{"compound": "Mg3Sc2Fe", "space_group": "P4/mmm", "method": "HSE06", "average volume per atom [Å3/atom]": 20.4}
{"compound": "Y₂SnC", "space_group": "P6₃/mmc", "system": "(101̄0)-oriented surface, 15.5 Å slab", "method": "WC", "remark": "doubtful: it includes the strain energy of another functional's geometry", "surface energy [J/m2]": 1.54}
{"compound": "ZrPt2Se4Te2", "space_group": "Cm", "system": "sheet, 1 layer", "method": "r2SCAN+D3(BJ)", "remark": "doubtful", "VBM depth below vacuum [eV]": 4.91}
{"compound": "4H-SiC", "space_group": "P63mc", "system": "Sr on C's site, site 2a at 0 0 0.19", "method": "DD-RSH-CAM", "remark": "further charges may be stable", "ε(4+/3+) − Ev [eV]": 0.69, "Ec − ε(4+/3+) [eV]": 2.67, "ε(3+/2+) − Ev [eV]": 1.69, "Ec − ε(3+/2+) [eV]": 1.67, "ε(2+/1+) − Ev [eV]": 2.09, "Ec − ε(2+/1+) [eV]": 1.27}
{"compound": "Ge₁₇Se₄₈Te₃₅ glass", "method": "r2SCAN+rVV10", "remark": "a learned potential made the glass", "harmonic cV at 500 K [kJ/(kg K)]": 0.259, "harmonic cV at 600 K [kJ/(kg K)]": 0.260}
{"compound": "Hf₂Te₃", "space_group": "P2₁/m", "method": "r2SCAN+rVV10", "formation energy [eV/atom]": -0.91}
{"compound": "Ba3ScNp2O9", "space_group": "Cm", "method": "r2SCAN+U", "total magnetic moment per atom [μB/atom]": 0.00}
{"compound": "Bi₃O₄I", "space_group": "P4/mmm", "method": "MACE-MPA-0 (machine-learned potential)", "incompressibility [GPa]": 56}